DFT results

Q: What does PBEsol+DMFT give for tetragonal Au2 Ti1 (No. 139) (uniaxial strain ε = +0.8% along [100])?
A: The electronic specific heat coefficient is 7.326 mJ/(mol K²).

Q: What does r²SCAN+rVV10 give for monoclinic Pd1 Pu1 Rb1 S3 (No. 11)?
A: The distance to the convex hull is 93 meV per atom, the cohesive energy per atom is 4.41 eV/atom, the density of states at the Fermi level is 0.28 per eV per atom, the unenhanced Sommerfeld coefficient γ is 3.90 mJ/(mol K²), the density ρ is 5.61 g cm⁻³ and the E_form (SOC) is -1.385 eV/atom.